Computed values

- InMg3Ni (C2/m, No. 12): r2SCAN meta-GGA unscreened Drude plasma energy 4.93 eV, minimum unscreened ħω_p over polarizations 4.39 eV, lowest plasmon energy 11.43 eV, negative of the ratio of the real to the imaginary part of the permittivity at 633 nm 0.60, solar absorptivity of the opaque material 29 %, luminous transmittance of a 10 nm thick film 21 %
- AgIn3 (R-3m, No. 166): r2SCAN meta-GGA unscreened Drude plasma energy 8.08 eV, minimum unscreened ħω_p over polarizations 6.28 eV, lowest plasmon energy 10.44 eV, negative of the ratio of the real to the imaginary part of the permittivity at 633 nm 1.1, solar absorptivity of the opaque material 15 %, luminous transmittance of a 10 nm thick film 13 %